Calculated properties

Holes in MgGeF6 in R-3 was studied in r²SCAN + spin-orbit coupling (remark: The holes are so heavy that they may hop rather than move in bands, which the calculation assumes), where its peak relaxation-time-normalized power factor at room temperature equals 16 ×10¹⁰ W/(m K² s), its peak relaxation-time-normalized power factor at 600 K equals 16 ×10¹⁰ W/(m K² s) and its peak relaxation-time-normalized power factor at 900 K equals 15 ×10¹⁰ W/(m K² s). Holes in SnNS in P21/c was studied in HSE06 + spin-orbit coupling, where its peak relaxation-time-normalized power factor at room temperature equals 25 ×10¹⁰ W/(m K² s), its peak relaxation-time-normalized power factor at 600 K equals 47 ×10¹⁰ W/(m K² s) and its peak relaxation-time-normalized power factor at 900 K equals 66 ×10¹⁰ W/(m K² s). Within HSE06 + spin-orbit coupling, electrons in CaAuBi in F-43m is found to have a peak relaxation-time-normalized power factor at room temperature of 9.8 ×10¹⁰ W/(m K² s), a peak relaxation-time-normalized power factor at 600 K of 29 ×10¹⁰ W/(m K² s) and a peak relaxation-time-normalized power factor at 900 K of 52 ×10¹⁰ W/(m K² s). Within r²SCAN + spin-orbit coupling, holes in half-Heusler ZrNiGe (remark: The undoped crystal's own electrons and holes change the coefficient by 10 μV/K or more up to 10¹⁸ per cm³ at 600 K and up to 10¹⁹ at 900 K, and the second set's often at heavier doping and lower temperature too. Those values, of which some even have their sign reversed, hang on the gap, and on giving electrons and holes the same relaxation time. HSE06 gives these bands a gap of 0.82 eV) is found to have a peak relaxation-time-normalized power factor at room temperature of 21 ×10¹⁰ W/(m K² s), a peak relaxation-time-normalized power factor at 600 K of 53 ×10¹⁰ W/(m K² s) and a peak relaxation-time-normalized power factor at 900 K of 90 ×10¹⁰ W/(m K² s). Holes in CdSnAsP in Cc was studied in r²SCAN + spin-orbit coupling (remark: The undoped crystal's own electrons and holes change the coefficient by 10 μV/K or more up to 10¹⁸ per cm³ at 600 K and up to 10¹⁹ at 900 K, and the second set's often at heavier doping and lower temperature too. Those values, of which some even have their sign reversed, hang on the gap, and on giving electrons and holes the same relaxation time. r2SCAN usually makes a gap too narrow. HSE06 gives these bands a gap of 0.74 eV), where its peak relaxation-time-normalized power factor at room temperature equals 9.9 ×10¹⁰ W/(m K² s), its peak relaxation-time-normalized power factor at 600 K equals 33 ×10¹⁰ W/(m K² s) and its peak relaxation-time-normalized power factor at 900 K equals 60 ×10¹⁰ W/(m K² s). Electron carriers in La2TeS2 in P-3m1 was studied in r²SCAN + spin-orbit coupling, where its peak relaxation-time-normalized power factor at room temperature equals 6.4 ×10¹⁰ W/(m K² s), its peak relaxation-time-normalized power factor at 600 K equals 16 ×10¹⁰ W/(m K² s) and its peak relaxation-time-normalized power factor at 900 K equals 25 ×10¹⁰ W/(m K² s). Within r²SCAN + spin-orbit coupling, electron carriers in PbTe2 in Pa-3 (remark: The undoped crystal's own electrons and holes change the coefficient by 10 μV/K or more up to 10¹⁹ per cm³ at 300 K, up to 10²⁰ at 600 K and up to 10²¹ at 900 K, and the second set's often at heavier doping and lower temperature too. Those values, of which some even have their sign reversed, hang on the gap, and on giving electrons and holes the same relaxation time. r2SCAN can close a real gap. HSE06 gives these bands no gap) is found to have a peak relaxation-time-normalized power factor at room temperature of 20 ×10¹⁰ W/(m K² s), a peak relaxation-time-normalized power factor at 600 K of 33 ×10¹⁰ W/(m K² s) and a peak relaxation-time-normalized power factor at 900 K of 34 ×10¹⁰ W/(m K² s). Within r²SCAN + spin-orbit coupling, holes in LiGaS2 in Pna21 is found to have a max. power factor/τ (Seebeck magnitude ≥ 100 μV/K, T = 300 K) of 8.2 ×10¹⁰ W/(m K² s). Holes in YBiTeO6 in P-31c was studied in HSE06 + spin-orbit coupling, where its max. power factor/τ (Seebeck magnitude ≥ 100 μV/K, T = 300 K) equals 2.9 ×10¹⁰ W/(m K² s). Holes in Ba2SiTe4 in P21/m was studied in r²SCAN + spin-orbit coupling, where its peak relaxation-time-normalized power factor at room temperature equals 5.3 ×10¹⁰ W/(m K² s), its peak relaxation-time-normalized power factor at 600 K equals 13 ×10¹⁰ W/(m K² s) and its peak relaxation-time-normalized power factor at 900 K equals 21 ×10¹⁰ W/(m K² s). Within r²SCAN + spin-orbit coupling, electron carriers in RhPO4 in Imma is found to have a peak relaxation-time-normalized power factor at room temperature of 27 ×10¹⁰ W/(m K² s), a peak relaxation-time-normalized power factor at 600 K of 37 ×10¹⁰ W/(m K² s) and a peak relaxation-time-normalized power factor at 900 K of 38 ×10¹⁰ W/(m K² s). Within HSE06 + spin-orbit coupling, holes in akermanite Ca2MgSi2O7 is found to have a peak relaxation-time-normalized power factor at room temperature of 21 ×10¹⁰ W/(m K² s), a peak relaxation-time-normalized power factor at 600 K of 34 ×10¹⁰ W/(m K² s) and a peak relaxation-time-normalized power factor at 900 K of 36 ×10¹⁰ W/(m K² s). Within HSE06 + spin-orbit coupling, electron carriers in Zn2P2Se6 in R-3 is found to have a max. power factor/τ (Seebeck magnitude ≥ 100 μV/K, T = 300 K) of 2.4 ×10¹⁰ W/(m K² s) and a max. power factor/τ (Seebeck magnitude ≥ 100 μV/K, T = 600 K) of 30 ×10¹⁰ W/(m K² s). Holes in Sr2Sn in Pnma was studied in HSE06 + spin-orbit coupling, where its peak relaxation-time-normalized power factor at room temperature equals 4.7 ×10¹⁰ W/(m K² s), its peak relaxation-time-normalized power factor at 600 K equals 10 ×10¹⁰ W/(m K² s) and its peak relaxation-time-normalized power factor at 900 K equals 13 ×10¹⁰ W/(m K² s). Holes in Ag2VO2(PO4) in C2/m was studied in HSE06 + spin-orbit coupling (remark: The holes are so heavy that they may hop rather than move in bands, which the calculation assumes), where its peak relaxation-time-normalized power factor at room temperature equals 8.0 ×10¹⁰ W/(m K² s), its peak relaxation-time-normalized power factor at 600 K equals 11 ×10¹⁰ W/(m K² s) and its peak relaxation-time-normalized power factor at 900 K equals 11 ×10¹⁰ W/(m K² s). Electron carriers in InGaAlSb3 in Imm2 was studied in r²SCAN + spin-orbit coupling (remark: The undoped crystal's own electrons and holes change the coefficient by 10 μV/K or more up to 10¹⁸ per cm³ at 900 K, and the second set's often at heavier doping and lower temperature too. Those values hang on the gap, and on giving electrons and holes the same relaxation time. r2SCAN usually makes a gap too narrow. HSE06 gives these bands a gap of 0.72 eV), where its peak relaxation-time-normalized power factor at room temperature equals 14 ×10¹⁰ W/(m K² s), its peak relaxation-time-normalized power factor at 600 K equals 35 ×10¹⁰ W/(m K² s) and its peak relaxation-time-normalized power factor at 900 K equals 58 ×10¹⁰ W/(m K² s).